DFT results

HSE06 gives the zirconium tantalum niobium nitride ZrTaNb4N6 (space group P-6m2) an enthalpy of formation of -1.3 eV atom⁻¹.